DFT results

Compound	Symmetry	Method	Remark	Result
Sc8RhZn2	C2/m, no. 12	r2SCAN meta-GGA	-	stiffness matrix element C46 1.8 GPa
IrSiS	P2_1, no. 4	r2SCAN meta-GGA	-	stiffness matrix element C44 94.8 GPa; stiffness matrix element C55 101 GPa; stiffness matrix element C66 108 GPa; stiffness matrix element C15 21.2 GPa; stiffness matrix element C25 -19.6 GPa; stiffness matrix element C35 -24.2 GPa
BaPd2O3	I41/amd	r2SCAN meta-GGA	-	stiffness matrix element C11 161 GPa; stiffness matrix element C12 46.8 GPa; stiffness matrix element C13 90.9 GPa; stiffness matrix element C33 246 GPa; stiffness matrix element C44 22.6 GPa; stiffness matrix element C66 14.5 GPa
K4Zn2GeSi	Amm2, no. 38	r2SCAN meta-GGA	-	stiffness matrix element C11 29.7 GPa; stiffness matrix element C12 6.4 GPa; stiffness matrix element C13 19.1 GPa; stiffness matrix element C22 39.9 GPa; stiffness matrix element C23 7.0 GPa; stiffness matrix element C33 35.5 GPa
Sc3Co2Ge4	C2/m, no. 12	r2SCAN meta-GGA	-	stiffness matrix element C44 61.2 GPa; stiffness matrix element C55 56.3 GPa; stiffness matrix element C66 83.9 GPa; stiffness matrix element C15 1.2 GPa; stiffness matrix element C25 10.9 GPa; stiffness matrix element C35 -26.1 GPa
BaGa4Te7	Pmn2_1, no. 31	r²SCAN+rVV10	-	stiffness matrix element C11 50.0 GPa; stiffness matrix element C12 16.3 GPa; stiffness matrix element C13 9.5 GPa; stiffness matrix element C22 51.1 GPa; stiffness matrix element C23 6.6 GPa; stiffness matrix element C33 49.6 GPa
C5H6N2OS	P2_1/c, no. 14	r²SCAN+rVV10	-	stiffness matrix element C46 2.9 GPa
MgCd4S5	I-4	r²SCAN+rVV10 and r²SCAN	-	stiffness matrix element C16 8.0 GPa
Sc4N	C2/c, no. 15	r2SCAN meta-GGA	-	stiffness matrix element C46 -2.2 GPa
MgAu2(SO4)4	Fdd2, no. 43	r2SCAN meta-GGA	-	stiffness matrix element C11 142 GPa; stiffness matrix element C12 22.1 GPa; stiffness matrix element C13 40.5 GPa; stiffness matrix element C22 47.4 GPa; stiffness matrix element C23 25.3 GPa; stiffness matrix element C33 80.6 GPa
ZnPd3O6	Cmmm, no. 65	r2SCAN meta-GGA	-	stiffness matrix element C11 333 GPa; stiffness matrix element C12 146 GPa; stiffness matrix element C13 123 GPa; stiffness matrix element C22 358 GPa; stiffness matrix element C23 144 GPa; stiffness matrix element C33 312 GPa
Gd3AlVS7	P6_3, no. 173	r2SCAN meta-GGA	-	stiffness matrix element C11 114 GPa; stiffness matrix element C12 32.5 GPa; stiffness matrix element C13 47.3 GPa; stiffness matrix element C33 106 GPa; stiffness matrix element C44 43.8 GPa
CuPd3O6	Cmmm	r2SCAN meta-GGA	elastically unstable	stiffness matrix element C44 -10.0 GPa; stiffness matrix element C55 60.0 GPa; stiffness matrix element C66 101 GPa
TiCuAu	I4mm, no. 107	r2SCAN meta-GGA	-	stiffness matrix element C11 172 GPa; stiffness matrix element C12 171 GPa; stiffness matrix element C13 120 GPa; stiffness matrix element C33 266 GPa; stiffness matrix element C44 80.4 GPa; stiffness matrix element C66 121 GPa
AgFe(SeO3)2	Pna2_1, no. 33	r²SCAN+U and HSE06	-	stiffness matrix element C44 26.6 GPa; stiffness matrix element C55 38.9 GPa; stiffness matrix element C66 16.3 GPa
Sc2Mn2Ga2C	C2/m, no. 12	r2SCAN meta-GGA	-	stiffness matrix element C44 98.8 GPa; stiffness matrix element C55 73.7 GPa; stiffness matrix element C66 70.8 GPa; stiffness matrix element C15 10.3 GPa; stiffness matrix element C25 -4.0 GPa; stiffness matrix element C35 8.5 GPa
Sr2CuZnO2Se2	P3m1, no. 156	r2SCAN meta-GGA	-	stiffness matrix element C11 109 GPa; stiffness matrix element C12 55.1 GPa; stiffness matrix element C13 39.2 GPa; stiffness matrix element C33 85.8 GPa; stiffness matrix element C44 27.5 GPa; stiffness matrix element C14 -1.4 GPa
Fe2MnGa	Immm, no. 71	r2SCAN meta-GGA	-	stiffness matrix element C44 32.6 GPa; stiffness matrix element C55 82.1 GPa
Sr2MgZn2	C2/c, no. 15	r2SCAN meta-GGA	-	stiffness matrix element C11 47.8 GPa; stiffness matrix element C12 15.7 GPa; stiffness matrix element C13 22.7 GPa; stiffness matrix element C22 45.5 GPa; stiffness matrix element C23 24.1 GPa; stiffness matrix element C33 50.9 GPa
(NH4)2PdCl6	P2_1/c, no. 14	r²SCAN+rVV10	-	stiffness matrix element C44 12.9 GPa; stiffness matrix element C55 13.2 GPa; stiffness matrix element C66 6.9 GPa; stiffness matrix element C15 0.4 GPa; stiffness matrix element C25 -0.6 GPa; stiffness matrix element C35 -0.1 GPa
Nb3Ru	Pm-3n, no. 223	r2SCAN meta-GGA	-	stiffness matrix element C11 394 GPa; stiffness matrix element C12 131 GPa; stiffness matrix element C44 55.2 GPa
Ba2SnGeSe5	Cmc21	r²SCAN+rVV10	-	stiffness matrix element C44 14.9 GPa; stiffness matrix element C55 32.7 GPa; stiffness matrix element C66 23.8 GPa
Sc6In2CN	Fm-3m, no. 225	r2SCAN meta-GGA	-	stiffness matrix element C11 226 GPa; stiffness matrix element C12 49.8 GPa; stiffness matrix element C44 90.2 GPa
Li2BeGeS4	I-4, no. 82	r2SCAN meta-GGA	-	stiffness matrix element C16 -0.9 GPa
Ag3Ga	Imm2, no. 44	r2SCAN meta-GGA	-	stiffness matrix element C11 122 GPa; stiffness matrix element C12 81.5 GPa; stiffness matrix element C13 87.4 GPa; stiffness matrix element C22 158 GPa; stiffness matrix element C23 67.0 GPa; stiffness matrix element C33 132 GPa
Cu2C2N3H2Br2	C2/c, no. 15	r2SCAN meta-GGA	-	stiffness matrix element C46 -0.6 GPa
Zr3Pd2Si4	C2/m, no. 12	r2SCAN meta-GGA	-	stiffness matrix element C44 82.2 GPa; stiffness matrix element C55 73.8 GPa; stiffness matrix element C66 96.8 GPa; stiffness matrix element C15 -27.0 GPa; stiffness matrix element C25 -1.8 GPa; stiffness matrix element C35 -7.1 GPa
Zr3Fe8Ir	R3m	r2SCAN meta-GGA	-	stiffness matrix element C11 279 GPa; stiffness matrix element C12 105 GPa; stiffness matrix element C13 92.8 GPa; stiffness matrix element C33 284 GPa; stiffness matrix element C44 81.4 GPa; stiffness matrix element C14 -10.0 GPa
Sc5Pd6Zn	Immm, no. 71	r2SCAN meta-GGA	-	stiffness matrix element C44 45.0 GPa; stiffness matrix element C55 25.8 GPa; stiffness matrix element C66 30.6 GPa
Ge2B2O5	P1, no. 1	r2SCAN meta-GGA	-	stiffness matrix element C44 44.8 GPa; stiffness matrix element C55 49.9 GPa; stiffness matrix element C66 17.2 GPa; stiffness matrix element C14 -2.7 GPa; stiffness matrix element C15 7.3 GPa; stiffness matrix element C16 2.6 GPa
C10H10BrNS	P-1, no. 2	r²SCAN+rVV10	-	stiffness matrix element C44 7.0 GPa; stiffness matrix element C55 2.6 GPa; stiffness matrix element C66 2.5 GPa; stiffness matrix element C14 0.7 GPa; stiffness matrix element C15 0.3 GPa; stiffness matrix element C16 0.5 GPa
ordered Hf0.5Ti0.5Pt	Amm2, no. 38	r2SCAN meta-GGA	-	stiffness matrix element C44 25.1 GPa; stiffness matrix element C55 88.1 GPa; stiffness matrix element C66 106 GPa